Computed values

Compound & Space group & Case & Functional & Remark & Result & measured \\
\hline
GeGaAsSe & P3m1 & - & PBEsol on HSE06 bands + SOC & - & 300 K electron mobility averaged over x, y and z 398.0 cm²/(V s); ab-plane electron mobility μ_e at T = 300 K 400.8 cm²/(V s); electron mobility along the c axis at 300 K 392.2 cm²/(V s); directionally averaged hole mobility at 300 K 337.0 cm²/(V s); hole mobility in the ab plane at 300 K 137.9 cm²/(V s); 300 K hole mobility along the crystallographic c axis 735.2 cm²/(V s) & - \\
HfSnS4 & P-3m1 & under biaxial strain of +0.5% in the (0001) plane & PBEsol on HSE06 bands + SOC & - & 300 K electron mobility averaged over x, y and z 53.73 cm²/(V s); electron mobility (strain-plane average, 300 K) 63.16 cm²/(V s); μ_e,⊥(300 K) along the strain-plane normal 34.88 cm²/(V s); directionally averaged hole mobility at 300 K 15.03 cm²/(V s); ⟨μ_h⟩ in the strained plane (300 K) 8.001 cm²/(V s) & - \\
ScGaAl2N4 & P-42m & -1.5% uniaxial strain along [001] & PBEsol on HSE06 bands + SOC & - & 300 K electron mobility averaged over x, y and z 379.5 cm²/(V s); electron mobility parallel to the applied stress at 300 K 364.8 cm²/(V s); average electron mobility perpendicular to the stress at 300 K 386.9 cm²/(V s) & - \\
Sc3InN4 & P4/mmm & - & PBEsol on HSE06 bands + SOC & - & 300 K electron mobility averaged over x, y and z 373.7 cm²/(V s); ab-plane electron mobility μ_e at T = 300 K 560.5 cm²/(V s); average electron mobility perpendicular to the stress at 300 K 560.5 cm²/(V s) & - \\
GaAlB2N4 & Amm2 & under biaxial strain of -1.5% in the (001) plane & PBEsol on HSE06 bands + SOC & - & 300 K electron mobility averaged over x, y and z 321.6 cm²/(V s); electron mobility (strain-plane average, 300 K) 209.5 cm²/(V s); μ_e,⊥(300 K) along the strain-plane normal 545.9 cm²/(V s); directionally averaged hole mobility at 300 K 156.3 cm²/(V s); ⟨μ_h⟩ in the strained plane (300 K) 181.7 cm²/(V s); hole mobility μ_h normal to the plane of strain at 300 K 105.3 cm²/(V s) & - \\
2H-tungsten diselenide & - & uniaxially strained by -0.5% along [11-20] & PBEsol on HSE06 bands + SOC & doubtful & 300 K electron mobility averaged over x, y and z 215.7 cm²/(V s); electron mobility parallel to the applied stress at 300 K 216.0 cm²/(V s); average electron mobility perpendicular to the stress at 300 K 215.5 cm²/(V s) & unstrained WSe2 (P63/mmc): electron mobility = 100 cm²/(V s) \\
InGaAl2N4 & P-42m & under biaxial strain of -1% in the (001) plane & PBEsol on HSE06 bands + SOC & - & 300 K electron mobility averaged over x, y and z 991.5 cm²/(V s); electron mobility (strain-plane average, 300 K) 1014 cm²/(V s); μ_e,⊥(300 K) along the strain-plane normal 946.7 cm²/(V s); directionally averaged hole mobility at 300 K 46.87 cm²/(V s); ⟨μ_h⟩ in the strained plane (300 K) 49.61 cm²/(V s); hole mobility μ_h normal to the plane of strain at 300 K 41.39 cm²/(V s) & - \\